DFT results

Calculations on orthorhombic GeV₅ (#65) with PET-MAD-S 1.6 (machine-learned potential) yield a unit cell volume of 161.2 Å³ and a number of formula units Z of 2. With r2SCAN+U+rVV10, we obtain for monoclinic Cu₂O₇PV (#8) a cell volume V of 245.7 Å³ and a number of atoms in the cell of 22. Calculations on zircon-type O₄PSc (#141) with SCAN+rVV10 yield a unit cell volume (24 atoms) of 249.3 Å³ and a volume per atom of 10.39 Å³. Calculations on trigonal Cl₉Cr₂NaRb₃ (#164) with r2SCAN+U+rVV10 yield a unit cell volume (15 atoms) of 375.2 Å³. With r²SCAN, we obtain for orthorhombic GeMoSi₃W (#38) a unit-cell volume of 165.8 Å³ and a number of formula units Z of 2. Calculations on cubic NSc₆Y₂ (#225) with PBEsol yield a cell volume (Z = 4) of 816.6 Å³. With PBEsol, we obtain for hexagonal BaSn₂ (#191) a conventional cell volume (Z = 1) of 102.6 Å³. Calculations on hexagonal GaSeTeTl (#187) with PBE+D3(BJ) yield a cell volume (Z = 2) of 242.8 Å³ and a volume per atom of 30.35 Å³.